Simulation summary

At the r2SCAN+rVV10 level, CaIn2Sb2 (space group P63/mmc) shows a ρλ along the worst axis of 477 ×10⁻¹⁶ Ω m². At the r2SCAN level, Ti₅AlTe₂ (space group I4/mcm) shows a ρλ along the worst axis of 23.2 ×10⁻¹⁶ Ω m² and a spin polarization P of the electric current of 11 %. According to r2SCAN, CuAgAuZn₂ (space group Cmcm) has a ρλ along the worst axis of 12.3 ×10⁻¹⁶ Ω m². At the r2SCAN level, Ca₂AgAl (space group P4/mmm) shows a ρλ along the worst axis of 12.5 ×10⁻¹⁶ Ω m².